| compound | symmetry | system | functional | result | experiment |
|---|---|---|---|---|---|
| SrFe2AsN | #63 | - | r²SCAN | C44 71.0 GPa; C55 85.4 GPa; C66 64.4 GPa | - |
| Sc7HfIr16Al8 | Fm-3m | - | r²SCAN | net magnetization 0.00 μB/atom | - |
| NaCaLaBr6 | #143 | constrained to the NaSrLaBr6 lattice | evGW@r2SCAN | calculated smallest valence-to-conduction band gap at the same k-point 7.056 eV | - |
| Ti3V | #225 | - | r²SCAN | plasma frequency 3.92 eV; root-mean-square Fermi velocity 3.34 ×10⁵ m/s; λ × ρ0 11.5 ×10⁻¹⁶ Ω m²; transport spin polarization Pt 3 % | - |
| Sr2(SeO4)F2 | #15 | - | r²SCAN | zz component of the F electric-field-gradient tensor in its principal axis system -1.46 ×10²¹ V/m²; asymmetry parameter of the electric field gradient at F 0.78 | - |
| tetragonal AlInP2 (100) [zincblende (110)]/orthorhombic antiperovskite Sr3SiO (100) interface | - | - | r2SCAN+rVV10 with HSE06 band edges | ΔEv (AlInP2 relative to Sr3SiO) -0.79 eV; ΔEc (AlInP2 relative to Sr3SiO) 0.72 eV | - |
| SnGe5N8 | F-43m | - | GGA-PBEsol | heat of formation -0.05 eV per atom | - |
| Rb2Sc2TiS6 | #12 | - | r2SCAN+rVV10 | convex hull distance ΔE_hull 9 meV/atom; cohesive energy 4.94 eV per atom; mass per unit volume 3.07 g/cm^3 | - |
| AgCuHgSnTe4 | #82 | +1.5% uniaxial strain parallel to [100] | r²SCAN | volume 32.1 Å³ per atom | - |
| Ba2Sc2O5 | #55 | - | r²SCAN | lattice thermal conductivity along the most conductive direction at 300 K (r2SCAN) 4.75 W/mK | - |
| KSrAs | P4/nmm | - | r²SCAN | mass per unit volume 2.93 g/cm^3; E_hull (compound itself excluded from the hull) 49 meV/atom; cohesive energy 2.80 eV per atom | - |
| AsSb3P2 | #8 | - | r2SCAN+D3(BJ) | calculated energy band gap 0.29 eV | - |
| La2IrSn | #11 | - | r²SCAN | 450 nm reflectance 44 %; 550 nm reflectance 40 %; 633 nm reflectance 43 %; 650 nm reflectance 45 % | - |
| C14N4Cl4F6 | P-1 | - | r2SCAN+rVV10 | heat of formation -0.47 eV per atom | - |
| NaBeGaCl4 | P21/m | - | r²SCAN | in-plane electron effective mass 1.3 m_e; electron density-of-states effective mass 1.4 m_e; Nc at 300 K 4.1e+19 per cm³; ΔE to next CB 0.11 eV; hole mass 1.2 m_e; hole effective mass parallel to the layers 1.6 m_e | - |
| BaMnF5 | #19 | - | r2SCAN+U | Ba-projected mean phonon frequency 92 cm⁻¹; Mn-projected mean phonon frequency 308 cm⁻¹; F-projected mean phonon frequency 275 cm⁻¹ | - |
| SnGeS3 | #11 | - | rev-vdW-DF2 | mass per unit volume 3.98 g/cm^3 | SnGeS3 (monoclinic, P21/c): density = 3.879 g/cm³ (calculated from X-ray cell) |
| SrCmVO4 | #39 | - | r2SCAN+U | shortest V–O distance 1.94 Å; minimum Cm–O interatomic distance 2.28 Å; shortest Sr–O distance 2.38 Å | - |
| Ba2Cu4GaGe3 | #115 | - | r²SCAN | barium 5p occupation number per atom 6.0; occupied Ba 5p band center relative to the Fermi level -13.06 eV; copper 3d occupation number per atom 9.7; occupied Cu 3d band center relative to the Fermi level -3.11 eV; gallium 4s occupation number per atom 1.5; occupied Ga 4s band center relative to the Fermi level -5.90 eV | - |
| Ni6GaAl5 | Cmmm | - | r²SCAN | free-carrier plasma energy without interband screening 6.94 eV; lowest unscreened intraband plasma energy over electric-field directions 6.85 eV; lowest plasmon frequency 18.06 eV; solar energy absorption of an opaque layer 38 %; visible light transmittance of a 10 nm film 43 %; hyperbolic bandwidth 0.00 eV | - |
| CaZrPb2O6 | #216 | constrained to the CaTiPb2O6 lattice | GGA-PBEsol | median photon energy of the optical transitions 6.432 eV | - |
| rhombohedral LaCrO3 | - | - | r2SCAN+U shifted to the HSE06 gap | no(589 nm) 2.23; nc(589 nm) 2.19 | - |
| Rb2LiTlF6 | #225 | - | r²SCAN | volume 15.3 Å³ per atom | - |
| Fr2RbCmCl6 | #225 | - | r2SCAN+rVV10 | opposite-spin valence band edge below the VBM 0.69 eV; opposite-spin conduction band edge above the CBM 0.51 eV | - |